1. tetragonal ZrTiS4 (P-4m2): PET-OMAD-S (machine-learned potential) unit cell volume 112.7 Å³, number of atoms in the cell 6
2. monoclinic LiInW2O8 (P2): PBEsol volume of the conventional unit cell (Z = 1) 139.2 Å³
3. tetragonal Ta2Mo5 (I4/mmm): r²SCAN+SOC cell volume V (Z = 2) 227.1 Å³, volume per atom 16.22 Å³
4. ScHf3N4 (Cmmm): r2SCAN conventional cell volume (16 atoms) 184.2 Å³, volume per atom 11.51 Å³
5. tetragonal Co4Pt5Zn (P4/mmm): PBEsol unit cell volume 131.4 Å³, number of atoms in the cell 10, volume per atom 13.14 Å³
6. hexagonal Tm2PdSi3 (P6/mmm): r2SCAN cell volume 224.3 Å³, number of formula units Z 2
7. Mg3CdSe4 (P-43m): r²SCAN+D3(BJ)-ATM conventional cell volume 212.4 Å³, number of formula units Z 1
8. tetragonal Ca2Rh5Ga2Ge (P4/mbm): r2SCAN unit cell volume (20 atoms) 325.2 Å³